Computed values

Within GGA-PBEsol, tetragonal Ni7As2Te (I4/mmm, #139) is found to have a conventional cell volume (Z = 2) of 257.6 Å³.

Within r²SCAN, hexagonal MnGa2 (P6/mmm, #191) is found to have a unit cell volume (Z = 1) of 47.48 Å³.